Calculated properties

Sb3Te2S (P-3m1) / r2SCAN+rVV10 / energy above hull: 10 meV/atom / cohesive energy: 2.90 eV/atom / states at Fermi level: 0.003 per eV per atom / unenhanced Sommerfeld coefficient: 0.048 mJ/(mol K²) / density: 5.96 g/cm³ / formation energy with spin-orbit coupling: -0.143 eV/atom
YCu2Si2 (I4/mmm) / DFT-r2SCAN / energy above hull: 0.0 meV/atom / cohesive energy: 4.88 eV/atom / states at Fermi level: 0.23 per eV per atom / unenhanced Sommerfeld coefficient: 2.75 mJ/(mol K²) / density: 5.80 g/cm³
Y3Au4Sn4 (Immm) / DFT-r2SCAN / energy above hull: 107 meV/atom / cohesive energy: 4.26 eV/atom / states at Fermi level: 0.19 per eV per atom / unenhanced Sommerfeld coefficient: 5.0 mJ/(mol K²) / density: 10.01 g/cm³ / formation energy with spin-orbit coupling: -0.714 eV/atom
V12Pt3Si (Pmmm) / DFT-r2SCAN / energy above hull: 0.0 meV/atom / cohesive energy: 5.36 eV/atom / states at Fermi level: 1.14 per eV per atom / unenhanced Sommerfeld coefficient: 43.0 mJ/(mol K²) / density: 9.43 g/cm³ / formation energy with spin-orbit coupling: -0.509 eV/atom
rhombohedral Sb (R-3m) / r2SCAN+rVV10, quasi-harmonic to first order, at constant pressure, with the electrons' part, if any / heat capacity at constant pressure at 300 K by r2SCAN: 24.7 J/(mol K); vs experiment: heat capacity 25.23 J/(mol K) (gray, 298 K)
Nb2Fe3Sn (P63/mmc) / DFT-r2SCAN / energy above hull: 58 meV/atom / cohesive energy: 5.07 eV/atom / states at Fermi level: 0.65 per eV per atom / unenhanced Sommerfeld coefficient: 9.18 mJ/(mol K²) / density: 8.59 g/cm³ / formation energy with spin-orbit coupling: -0.048 eV/atom
Ca4Ta2O9 (P-3c1) / harmonic phonons in HSE06 (as a correction to r2SCAN's) / vibrational entropy at 298 K by HSE06: 294 J/(mol K) / harmonic heat capacity at 298 K by HSE06: 291 J/(mol K) / ratio of the lowest phonon gap's upper edge to its lower (1 if there is no gap) by HSE06: 1 / highest phonon at Γ without the LO shift by HSE06: 788 cm⁻¹ / most imaginary phonon (negative, or 0 if there is none) by HSE06: 0 cm⁻¹ / lowest optical phonon at Γ (negative if imaginary) by HSE06: 65 cm⁻¹
Al2Te3 (Imm2) / DFT-r2SCAN / lowest optical phonon at the zone centre (negative if imaginary): 40.66 cm⁻¹ / mean linear thermal expansion coefficient at 300 K: 8.996 10⁻⁶/K / mean Grüneisen parameter at 300 K: 0.581 / heat capacity at constant pressure at 300 K: 116.15 J/(mol K) / entropy at 298.15 K: 187.95 J/(mol K); vs experiment: Al2Te3 (phase not stated): heat capacity 121.2 J/(mol K) (298 K)